Simulation summary

When MnNi2 [I41/amd] is calculated with r²SCAN, the energy gain of noncollinear order over the lowest collinear state is 4.8 meV per magnetic atom, the stabilisation energy of non-collinear magnetic order at fixed crystal structure is 3.3 meV per magnetic atom, the noncoplanar stabilization energy relative to the most stable coplanar or collinear spin configuration is 0.0 meV per magnetic atom, the energy lowering from the trial's own spin structure to the most stable one found, whether collinear or non-collinear is 4.8 meV per magnetic atom, the angle between the closest noncollinear magnetic moments is 119 degrees and the net magnetisation per magnetic atom with non-collinear spins allowed is 0.88 μB.